| compound | symmetry | system | theory | remark | result |
|---|---|---|---|---|---|
| ZnSrO$_2$ | No. 152 | - | DFT-r2SCAN | - | strontium phonon band centre 131 1/cm; zinc phonon band centre 194 1/cm; oxygen phonon band centre 371 1/cm |
| Al3P2As | I-4m2 | - | SCAN | - | calculated direct band gap 2.205 eV |
| Ga$_{10}$PdY$_2$ | No. 139 | - | DFT-r2SCAN | - | width of the hyperbolic frequency range 0.00 eV; average interband contribution to Im(ε) in the 800–2500 nm range 48 |
| Sr$_6$Si$_2$NCl | No. 225 | - | r2SCAN+rVV10 | - | m$_e$* 0.17 m0 |
| La$_5$Sb$_4$S | No. 71 | - | r2SCAN+rVV10 | - | stiffness matrix element C$_{44}$ 21.7 GPa; stiffness matrix element C$_{55}$ 64.6 GPa; stiffness matrix element C$_{66}$ 22.9 GPa |
| Zn$_3$Cd$_2$MgTe$_6$ | No. 25 | - | PET-OMat-S (machine-learned potential) | - | bulk modulus 38 GPa |
| CaSi2O5 | P-1 | La on Ca's site, site 2i at 0.11 0.53 0.21, in the growth that favours it most | r2SCAN with HSE06 band edges | further charges may be stable | energy of defect formation with the Fermi level at the gap centre -0.07 eV |
| β-TaLi$_3$O$_4$ | - | interstitial Ta | r2SCAN with HSE06 band edges | - | unpaired electron number in the q = +5 state 0.00; unpaired electron number in the q = +3 state 0.00; unpaired electron number in the q = +2 state 1; unpaired electron number in the q = +1 state 0.00; unpaired electron number in the q = 0 state 1; unpaired electron number in the q = -1 state 0.00 |
| PdNiSn4 | P4/mmm | at 4 GPa | HSEsol | - | V/N 20 Å^3/atom |
| NpCsSeF$_2$ | No. 63 | - | r2SCAN+rVV10 | - | abs(m$_{spin}$) on Np (SOC) 3.11 μ_B; total spin moment (SOC included) 3.87 μB per formula unit |
| Cu$_4$AuAg | No. 38 | 1 + 1 superlattice | MACE-MPA-0 (machine-learned potential) | - | Debye temperature from elastic constants 255.0 K |
| In2NpI4Br2 | C2/m | - | r2SCAN+rVV10 | - | m$_e$* at 4° from a 4.0 m0; conduction-band effective mass along b 5.0 m0; conduction-band effective mass at 4° from the normal to the (001) plane 20 m0 |
| Pa$_2$N$_3$F | No. 132 | - | DFT-r2SCAN | - | ρ 10.64 g/cm³; decomposition energy (negative if stable) 41 meV atom⁻¹; cohesive energy per atom 7.10 eV atom⁻¹ |
| GeSb$_4$S$_7$ | No. 11 | (001) facet, S-terminated, with Sb beneath, from the bulk band edges | DFT-HSE06 | - | surface ionization energy 5.8 eV |
| K2Zr(NH2)6 | R-3c | - | DFT-r2SCAN | - | distance to the convex hull 0.0 meV atom⁻¹; cohesive energy per atom 3.60 eV atom⁻¹; ρ 2.21 g/cm³ |
| alpha-CaF$_2$ | - | complex formed by interstitial H and a vacant Ca site | DFT-r2SCAN | - | metastable (2−/−) level relative to the valence band maximum 7.06 eV |
| RbPbPdF6 | Imma | - | r2SCAN shifted to the HSE06 gap | - | direct absorption edge (α = 1 μm⁻¹) 3.21 eV; calculated absorption edge offset above E$_g$ 0.18 eV; direct absorption edge (α = 10 μm⁻¹) 3.24 eV; α$_{dir}$(589 nm) 0.00 per μm; photovoltaic efficiency limit of a 0.5 μm film from direct optical transitions 2.6 % |
| C$_{20}$H$_{20}$MnN$_2$O$_8$ | No. 2 | - | r2SCAN+rVV10 | - | V$_{zz}$ at the N nucleus -7.93 ×10²¹ V/m²; asymmetry parameter of the electric field gradient at N 0.26; N quadrupolar coupling constant C$_Q$ (absolute value) 3.92 MHz; max. NQR freq. (N) 3.19 MHz; V$_{zz}$ at the Mn nucleus 1.54 ×10²¹ V/m²; asymmetry parameter of the electric field gradient at Mn 0.55 |
| Y2AlGe | Amm2 | - | DFT-r2SCAN | - | stiffness matrix element C$_{11}$ 159 GPa; stiffness matrix element C$_{12}$ 51.2 GPa; stiffness matrix element C$_{13}$ 28.0 GPa; stiffness matrix element C$_{22}$ 122 GPa; stiffness matrix element C$_{23}$ 43.6 GPa; stiffness matrix element C$_{33}$ 166 GPa |
| Ba3FeN3 | P63/m | (10-10) surface, ending in Ba over N | DFT-r2SCAN | - | γ$_{surf}$ 0.7 J m⁻² |
| SnNiMg$_2$ | No. 194 | - | DFT-r2SCAN | - | number of 3d electrons per nickel atom in filled states 9.1; band center ε_3d − E$_F$ of occupied Ni states -2.16 eV; number of 5s electrons per tin atom in filled states 1.6; band center ε_5s − E$_F$ of occupied Sn states -8.21 eV; number of 5p electrons per tin atom in filled states 3.8; band center ε_5p − E$_F$ of occupied Sn states -3.44 eV |
| Be2Ge2As3P | C2 | Sb on Ge's site | r2SCAN with HSE06 band edges | - | PL band width W(300 K) for hole capture by the 0 state 0.23 eV |
| IrAsS$_4$ | No. 12 | - | HSE06+SOC | - | intrinsic thermopower at 600 K -350 μV K⁻¹; intrinsic thermopower at 900 K -241 μV K⁻¹ |
| MoC$_3$OS$_2$Cl$_7$ | No. 7 | - | r2SCAN+U+rVV10 shifted to the HSE06 gap | - | calculated absorption edge offset above E$_g$ 0.12 eV; direct absorption edge (α = 10 μm⁻¹) 3.22 eV; α$_{dir}$(589 nm) 0.00 per μm; photovoltaic efficiency limit of a 0.5 μm film from direct optical transitions 8.7 % |